crystal; symmetry; functional; result
rhombohedral OsRu3Si4; R3, no. 146; DFT (r2SCAN); "volume of the conventional unit cell (hexagonal axes) 314.9 Å³; number of atoms in the cell 24"
orthorhombic HgRhPu; Cmcm, no. 63; DFT (r2SCAN); volume of the conventional unit cell (12 atoms) 261.8 Å³
SnFeH; Pmma; rVV10; "volume of the conventional unit cell 74.95 Å³; number of formula units Z 2"
CuGeOS; P4/nmm; vdW-DF3-opt2; "volume of the conventional unit cell 140.5 Å³; number of atoms in the cell 8; volume per atom 17.56 Å³"